Simulation summary

CdAsO2F (space group P21/m) / r2SCAN / cell volume 146.6 Å³ / number of atoms in the cell 10
Au3Ag3O4 (space group R-3m) / HSE06 / cell volume (hexagonal axes) 517.1 Å³ / number of atoms in the cell 30
BaYSe2F (space group P4/mmm) / r2SCAN / cell volume 135.8 Å³ / number of formula units Z 1 / volume per atom 27.17 Å³
Mo3Fe2Cs12O18 (space group Cm) / r2SCAN+U / cell volume (70 atoms) 1774 Å³